Simulation summary

[r2SCAN meta-GGA] Zr6ON2 in Pnnm, (001) surface: work function = 3.0 eV
[r2SCAN+rVV10 shifted to the HSE06 gap] C4H5N5O2 in P21/c: direct absorption onset at α = 1 μm⁻¹ = 5.25 eV, computed absorption threshold measured from the band-gap energy = 0.04 eV, direct absorption onset at α = 10 μm⁻¹ = 5.31 eV, absorption coefficient at 589 nm from direct transitions = 0.00 per μm, η_max of an ideal 0.5 μm thick solar cell (direct transitions only) = 0.0 %
[r2SCAN+rVV10] monoclinic SnMn2S6 in No. 12: principal component of the electric field gradient at the manganese site = -0.50 ×10²¹ V/m², quadrupole asymmetry parameter for manganese = 0.88, magnitude of the Mn quadrupole coupling constant = 4.02 MHz, Mn NQR frequency ν_NQR (highest line) = 1.08 MHz, principal component of the electric field gradient at the tin site = 3.43 ×10²¹ V/m², quadrupole asymmetry parameter for tin = 0.25
[r2SCAN+rVV10] monoclinic Ag3Cs2Br5 in No. 12: V/N = 32 Å³ per atom
[HSEsol] Si5C in P3m1, at 2 GPa: lowest optical phonon frequency at Γ (imaginary shown as negative) = 101.7 cm⁻¹
[r2SCAN meta-GGA] rhombohedral Au2AgMg4 in No. 166: imaginary part of the interband dielectric function at 0.5 eV = 52, imaginary part of the interband dielectric function at 0.75 eV = 62, imaginary part of the interband dielectric function at 1 eV = 62, imaginary part of the interband dielectric function at 1.25 eV = 36, imaginary part of the interband dielectric function at 1.5 eV = 20, imaginary part of the interband dielectric function at 2 eV = 9.6
[r2SCAN meta-GGA] orthorhombic CuZrGe (001) surface in No. 62, thickness t = 3.7 Å: specific surface energy = 1.9 J/m²
[HSE06 hybrid DFT] wurtzite-derived MoZn3N4: computed minimum direct energy gap = 3.57 eV
[r2SCAN meta-GGA] orthorhombic Pt4Y3Ca3 in No. 38: average Bader charge of Ca = 1.21 e, average Bader charge of Y = 1.60 e, average Bader charge of Pt = -2.11 e
[r2SCAN meta-GGA] tetragonal AgNi2Hf2 in No. 127: CIE 1976 lightness = 76, a* = 2, CIELAB b* (+ yellow, − blue) = 4, chroma (C*ab) = 4
[EAM (force field)] tetragonal Pd8Fe in No. 139: lowest optical phonon frequency at Γ (imaginary shown as negative) = 105.0 cm⁻¹
[r2SCAN+rVV10] NaCuTeSe3 in P21/m: imaginary part of the interband dielectric function at 0.5 eV = 1.8, imaginary part of the interband dielectric function at 0.75 eV = 6.0, imaginary part of the interband dielectric function at 1 eV = 5.4, imaginary part of the interband dielectric function at 1.25 eV = 7.6, imaginary part of the interband dielectric function at 1.5 eV = 9.9, imaginary part of the interband dielectric function at 2 eV = 17
[r2SCAN + spin-orbit coupling] trigonal SnAs4Se7 in No. 164, mobile electrons (remark: The undoped crystal's own electrons and holes change the coefficient by 10 μV/K or more up to 10¹⁹ per cm³ at 600 K and up to 10¹⁹ at 900 K, and the second set's often at heavier doping and lower temperature too. Those values hang on the gap, and on giving electrons and holes the same relaxation time. r2SCAN usually makes a gap too narrow. HSE06 gives these bands a gap of 0.42 eV): S (900 K, doping 1e+18 cm⁻³) = -70 uV/K, S (900 K, doping 1e+19 cm⁻³) = -120 uV/K, S (900 K, doping 1e+20 cm⁻³) = -173 uV/K, S (900 K, doping 1e+21 cm⁻³) = -123 uV/K
[r2SCAN+rVV10] CdSe2 in Pnnm: bulk elastic modulus = 59 GPa
[r2SCAN+rVV10] non-crystalline S0.64Ge0.18In0.1Te0.08 (remark: a learned potential made the glass): mass density = 3.320 g/cm^3, Young's modulus = 19.785 GPa, mean coordination number (MCN) = 2.713, average bond length d_avg = 2.352 angstrom, formation energy per atom (E_form) = -0.273 eV per atom
[r2SCAN meta-GGA] hexagonal Pt2MgBa3O9 in No. 194, for T = 600 K (remark: metallic, and in good metals electrons carry most of the heat; the lattice part leaves out scattering by electrons, so may be too high): κ_lat = 1.7 W m⁻¹ K⁻¹, phonon thermal conductivity of the isotopically pure crystal = 1.7 W m⁻¹ K⁻¹, polycrystalline lattice thermal conductivity (100 nm grain size) = 1.4 W m⁻¹ K⁻¹, lattice heat diffusivity = 0.58 mm²/s, isochoric heat capacity Cv = 2.83 MJ/(m³ K), mode-heat-capacity-weighted average anharmonic linewidth as a percentage of frequency = 5.8